Simulation summary

Within PBE, gupeiite (Fe3Si) is found to have a unit cell volume of 175.8 Å³, a number of formula units Z of 4 and a volume per atom of 10.99 Å³.
Sr2Ru3Si3 (P4/nmm) was studied in r2SCAN, where its unit cell volume (Z = 2) equals 336.6 Å³.
tetragonal Mo2IrRh (P4/mmm) was studied in r2SCAN-L, where its volume of the unit cell equals 59.45 Å³, its number of formula units Z equals 1 and its volume per atom equals 14.86 Å³.
BaIrNiCu (R3m) was studied in HSE06, where its cell volume V (hexagonal axes, 12 atoms) equals 250.7 Å³.
Within PBEsol, cubic Fe2Pt (Fd-3m) is found to have a volume of the unit cell of 295.3 Å³, a number of formula units Z of 8 and a volume per atom of 12.31 Å³.
rhombohedral Zr3TaMo8 (R3m) was studied in HSE06, where its volume of the unit cell (hexagonal axes, 36 atoms) equals 637.2 Å³.
Within LDA, W5Si3 (I4/mcm) is found to have a unit cell volume of 446.1 Å³ and a number of atoms in the cell of 32.
Within PBEsol, trigonal InGa4AlN6 (P3m1) is found to have a unit cell volume (Z = 1) of 142.3 Å³.
cubic Cs2PbPdCl6 (Fm-3m) was studied in r2SCANh, where its volume of the conventional unit cell (40 atoms) equals 1215 Å³.
Within r2SCAN, antifluorite Mg2Sn is found to have a cell volume V of 310.0 Å³ and a number of formula units Z of 4.
Within PBEsol, tetragonal CdZn3O4 (P-4m2) is found to have a volume of the conventional unit cell (8 atoms) of 101.8 Å³ and a volume per atom of 12.72 Å³.
trigonal KTiS2 (P-3m1) was studied in RPBE, where its cell volume equals 87.27 Å³ and its number of atoms in the cell equals 4.
hexagonal Ru3Ir (P-6m2) was studied in MS2, where its unit cell volume (4 atoms) equals 54.30 Å³.
orthorhombic CTe2 (Pbcn) was studied in LDA, where its cell volume V equals 348.7 Å³ and its number of atoms in the cell equals 12.
Within r2SCAN, hexagonal InGaSe3 (P6_3/mmc) is found to have a volume of the conventional unit cell (10 atoms) of 249.2 Å³ and a volume per atom of 24.92 Å³.
Within r2SCAN+U, monoclinic Mo10O27 (P2/m) is found to have a unit cell volume of 1213 Å³, a number of formula units Z of 2 and a volume per atom of 16.39 Å³.